Calculations on YRh5 (P6/mmm) with r2SCAN meta-GGA yield a total spin moment per formula unit of 0.00 μB.
Calculations on MnCl₃ (#167) with r2SCAN+U yield a total magnetic moment per formula unit of 4.0 μB.